Ta2Te [P4/nmm] / Eliashberg theory (on r2SCAN's linear response, with PBEsol's spin-orbit correction) / coherence length without defects in r2SCAN, with any correction for spin-orbit coupling 21 nm / product of λ and the phonons' mean square energy in r2SCAN, with any correction for spin-orbit coupling 170 meV² / logarithmic mean energy of the phonons that couple in r2SCAN, with any correction for spin-orbit coupling 11.4 meV